Calculated properties

hexagonal Br2 F1 La1 (P63/mmc, hexagonal) by r2SCAN+rVV10 => formation enthalpy -3.06 eV/atom
monoclinic Br8 Cs1 Ir1 Tl2 (P2/m, monoclinic) by r2SCAN+rVV10 => formation enthalpy -0.80 eV/atom
GaAl3O6 (Pc) by DFT (r2SCAN) => formation enthalpy -2.99 eV/atom
hexagonal Co13 Rh3 (P-6m2, hexagonal) by DFT (r2SCAN) => formation enthalpy 0.01 eV/atom
Ag2CdSnSeS3 (Cm) by DFT (r2SCAN) => formation enthalpy -0.44 eV/atom
tetragonal Cr1 Ni5 P1 (P4/mmm, tetragonal) by DFT (r2SCAN) => formation enthalpy -0.23 eV/atom
tetragonal La1 Mn2 Sn2 (I4/mmm, tetragonal) by MACE-MPA-0 (machine-learned potential) (remark: not the ground state) => formation enthalpy -0.28 eV/atom
cubic Li1 Ni1 Sn1 Tm1 (F-43m, cubic) by PET-OMat-S (machine-learned potential) => formation enthalpy -0.59 eV/atom
orthorhombic Ge3 La2 Ni1 (Pmm2, orthorhombic) by DFT (LDA) => formation enthalpy -0.81 eV/atom
Y2VO5 (P212121) by r2SCAN+U => formation enthalpy -3.42 eV/atom
cubic Ca5 Ge6 Pd6 (Im-3m, cubic) by DFT (r2SCAN) => formation enthalpy -0.82 eV/atom
monoclinic C9H17NO4 (P21, monoclinic) by r2SCAN+rVV10 => formation enthalpy -0.37 eV/atom